Simulation summary

palladium diselenide (PdSe2) [#14], (001) plane strained biaxially by +1%; optB88-vdW; wavenumber of the lowest-lying optical phonon at the Brillouin zone centre (negative if imaginary): 57.04 cm⁻¹
SrYAgTe2S [#63]; r2SCAN+rVV10; root-mean-square displacement of silver atoms along a at 298 K: 0.130 angstrom; rms displacement of Ag along the b axis at 298 K: 0.120 angstrom; rms thermal displacement of Ag atoms parallel to c at 298 K: 0.119 angstrom; root-mean-square displacement of strontium atoms along a at 298 K: 0.106 angstrom; rms displacement of Sr along the b axis at 298 K: 0.112 angstrom; rms thermal displacement of Sr atoms parallel to c at 298 K: 0.112 angstrom
CuMnPu2O8 [#65]; r2SCAN+U; magnetic moment on the copper atom: -0.73 Bohr magnetons; magnetic moment on the manganese atom: 2.84 Bohr magnetons; magnetic moment on the plutonium atom: 2.83 Bohr magnetons
Zr2TiS4 [C2/m]; r2SCAN meta-GGA; maximum integrated spin magnetization within an atomic sphere: 0.84 Bohr magnetons
Ru2Al3 [#139], +2.25% shear, axes [100] and [001]; HSE06 hybrid DFT; calculated energy band gap: 0.00 eV
YbAgBi [#186]; r2SCAN+rVV10; formation energy per atom: -0.61 eV per atom
Ti53Cu15Si32 metallic glass; r2SCAN meta-GGA (remark: a learned potential made the glass; this method failed its lab check); combined electronic and vibrational thermal conductivity at 100 K: 1.61 W/m·K; combined electronic and vibrational thermal conductivity at 150 K: 2.32 W/m·K; combined electronic and vibrational thermal conductivity at 200 K: 2.96 W/m·K; combined electronic and vibrational thermal conductivity at 250 K: 3.58 W/m·K; combined electronic and vibrational thermal conductivity at 400 K: 5.43 W/m·K; combined electronic and vibrational thermal conductivity at 500 K: 6.66 W/m·K
Ce2YSc3P6 [C2/m]; r2SCAN meta-GGA; calculated energy band gap: 0.00 eV
MgCo4P12O36 [P1]; r2SCAN+U; number of 3d electrons per cobalt atom in filled states: 6.9; occupied Co 3d band center relative to the valence band maximum: -4.26 eV; number of 3p electrons per phosphorus atom in filled states: 1.0; occupied P 3p band center relative to the valence band maximum: -6.75 eV; number of 2p electrons per oxygen atom in filled states: 4.9; occupied O 2p band center relative to the valence band maximum: -4.28 eV
Mg2SnSiAs4 [#82], lithium substitutional on magnesium, 2c site at fractional coordinates (0, 0.5, 0.25), growth optimized for forming this defect; r2SCAN+rVV10 with HSE06 band edges; defect formation energy at the valence band maximum (q = 0): 1.21 eV; defect formation energy at the valence band maximum (q = -1): 1.31 eV
a-(Ta2O5)0.316(HfO2)0.526(SiO2)0.158; r2SCAN+rVV10 (remark: a learned potential made the glass; this method failed its lab check; its conductivities tend to be low); kAF (T = 600 K): 0.790 W/m·K
Cu2CdSiSeTe3 [#8], uniaxial strain ∥ [100]: -3%; HSE06 hybrid DFT (remark: without LO-TO splitting); highest optical phonon frequency at Γ: 392 cm⁻¹